Formula & System & Theory & Reaction energy for hydrolysis to HF [eV per H₂O] \\
\hline
cubic CaHfF$_6$ & anion: F & r2SCAN meta-GGA & 0.84 \\